With DFT (r2SCAN), we obtain for ScIr4Sn6 in I-42m, #121 an E_above_hull of 87 meV/atom, a cohesion energy of 5.12 eV/atom, a DOS at the Fermi level of 0.29 per eV per atom, a bare electronic specific heat coefficient γ of 7.6 mJ/(mol K²), a ρ of 10.92 g/cc and a formation energy per atom including spin-orbit coupling of -0.365 eV/atom. Calculations on Sc3Ni2Os4 in C2/m, #12 with r2SCAN, quasi-harmonic to first order, at constant pressure, with the electrons' part, if any yield a r2SCAN isobaric heat capacity at room temperature of 217.8 J/(mol K). Calculations on BaZnF4 (barium zinc fluoride) in Cmc2_1, #36 with r2SCAN+rVV10, harmonic, at constant volume yield a r2SCAN harmonic phonon heat capacity at 298 K of 133.8 J/(mol K). With DFT (r2SCAN), we obtain for Sc3BiAsO in P2_1/m, #11 an E_above_hull of 98 meV/atom, a cohesion energy of 5.15 eV/atom, a DOS at the Fermi level of 0.42 per eV per atom, a bare electronic specific heat coefficient γ of 6.00 mJ/(mol K²), a ρ of 5.47 g/cc and a formation energy per atom including spin-orbit coupling of -1.798 eV/atom.